Within r2SCAN, Mn3TiN4 (#123) is found to have a volume per atom of 9.4 Å³/atom.

Within PBEsol, Mg3PCl3 (Pm-3m) is found to have a polycrystalline shear modulus in the Voigt-Reuss-Hill approximation of 37.35 GPa, a VRH-averaged elastic modulus E of 91.70 GPa, an elastic tensor component C11 of 112.1 GPa, an elastic tensor component C12 of 28.15 GPa and an elastic tensor component C44 of 34.54 GPa.

Electron carriers in BiSe2 (#12) was studied in HSE06 with spin–orbit coupling, where its highest power factor normalised by the relaxation time at 300 K equals 8.2 ×10¹⁰ W/(m K² s), its highest power factor normalised by the relaxation time at 600 K equals 20 ×10¹⁰ W/(m K² s) and its highest power factor normalised by the relaxation time at 900 K equals 30 ×10¹⁰ W/(m K² s).

NiCuTe (#216) (-3% biaxial strain in the (001) plane) was studied in r2SCAN, where its softest optical mode frequency at q = 0 (negative if unstable) equals 102.0 cm^-1.

Within HSE06+D3, a nanosheet of TiS2I2 (#12) (1 layer) is found to have a cleavage energy E_cl of 0.15 J/m².

chalcopyrite CdSnP2 (I-42d) was studied in HSE06, where its calculated minimum direct energy gap equals 1.20 eV and its calculated E_gap with SO coupling equals 1.19 eV. In experiments on CdSnP2 (I-42d), the band gap is 1.23 eV (77 K, direct, A transition, photoluminescence) and the band gap is 1.17 eV (chalcopyrite).

FeAs2 (#58) was studied in r2SCAN, where its RMS atomic displacement (Fe, a axis, 298 K) equals 0.054 Å, its u_rms(Fe) along b at 298 K equals 0.053 Å, its rms thermal displacement of Fe atoms parallel to c at 298 K equals 0.053 Å, its RMS atomic displacement (As, a axis, 298 K) equals 0.056 Å, its u_rms(As) along b at 298 K equals 0.058 Å and its rms thermal displacement of As atoms parallel to c at 298 K equals 0.062 Å.

BiSb3Te3S3 (#8) was studied in r2SCAN+rVV10 and r2SCAN, where its ⟨ε_∞⟩ equals 18.44.

Within r2SCAN+rVV10, the AlInAs2(001) (P-4m2) [zincblende (100)]/cadmium tin phosphide (100) (I-42d) heterojunction, coincidence cell 3 (remark: not checked against measurements) is found to have a valence band lineup (AlInAs2 measured from CdSnP2) of 0.12 eV and a conduction band lineup (AlInAs2 measured from CdSnP2) of 0.42 eV.

Fe7Rh (Im-3m) was studied in r2SCAN, where its R(450 nm) equals 53 %, its R(550 nm) equals 55 %, its R(633 nm) equals 54 % and its R(650 nm) equals 54 %.

Within r2SCAN, Nb4GaC2 (#166) is found to have a niobium 4d density of states at the Fermi energy per eV per niobium atom of 0.67, a gallium 4s density of states at the Fermi energy per eV per gallium atom of 0.014, a gallium 4p density of states at the Fermi energy per eV per gallium atom of 0.15 and a carbon 2p density of states at the Fermi energy per eV per carbon atom of 0.054.

Within r2SCAN+U, BaFe(PO4)(OH) (#19) is found to have a mean atoms-in-molecules (AIM) charge on Ba of 1.68 e, a mean atoms-in-molecules (AIM) charge on Fe of 1.49 e, a mean atoms-in-molecules (AIM) charge on H of 0.57 e, a mean atoms-in-molecules (AIM) charge on P of 3.86 e and a mean atoms-in-molecules (AIM) charge on O of -1.52 e.

Within r2SCAN, Cu2Au2Ga (#36) is found to have an E_form of -0.05 eV per atom.

Sr2NiZn6 (#164) was studied in r2SCAN, where its EFG tensor eigenvalue V_zz for Sr equals 0.89 ×10²¹ V/m², its EFG asymmetry parameter η at the Sr site equals 0.00, its magnitude of the Sr quadrupole coupling constant equals 6.57 MHz, its highest NQR transition frequency for Sr equals 1.10 MHz, its EFG tensor eigenvalue V_zz for Ni equals 0.84 ×10²¹ V/m² and its EFG asymmetry parameter η at the Ni site equals 0.00.

D023 TiAl3 was studied in r2SCAN+rVV10, where its E_form equals -0.45 eV per atom. When TiAl3 (DO22, I4/mmm) is measured, the formation enthalpy is -146.4 kJ/mol (298 K).

Within r2SCAN+rVV10, CsKZrS3 (#15) is found to have an energy above the ground-state hull of 22 meV per atom, a crystal binding energy relative to isolated atoms of 4.56 eV per atom and a volumetric mass density of 3.21 g/cm^3.

Within r2SCAN, GdLuO3 (#62) is found to have a compression modulus of 160 GPa.

U2N2S (#164) was studied in r2SCAN, where its magnetic moment equals 0.00 Bohr magnetons per atom.

Within r2SCAN+rVV10 with HSE06 band edges, the point defect Al_i in AuAlSe2 (#72) (in the growth that favours it most) is found to have a defect formation energy ΔH_D,q (q = +3, E_F = E_V) of 3.70 eV, a defect formation energy ΔH_D,q (q = +2, E_F = E_V) of 3.57 eV, a defect formation energy ΔH_D,q (q = +1, E_F = E_V) of 3.84 eV and a defect formation energy ΔH_D,q (q = 0, E_F = E_V) of 4.41 eV.

C24H20BNa (#121) was studied in r2SCAN+rVV10 (remark: has imaginary modes), where its maximum phonon frequency equals 3196 cm^-1.

Within MACE-MPA-0 (machine-learned potential), NbSe4 (#124) is found to have an E_form of -0.54 eV per atom.

The (001) surface plane of Zr2NbCN2 (#139) was studied in r2SCAN, where its γ_surf equals 1.16 J/m².

ordered RaZr0.25Ti0.75O3 (#107) was studied in HSE06, where its volume per atom equals 14.0 Å³/atom.

FeNi5Zn4 (#123) was studied in r2SCAN, where its imaginary part of the interband dielectric function at 3 eV equals 9.6 and its imaginary part of the interband dielectric function at 5 eV equals 7.4.